crystal	space group	theory	mean atomic volume [Å³ per atom]
Rh₃Zn₂In	P4/mmm	LDA	13.8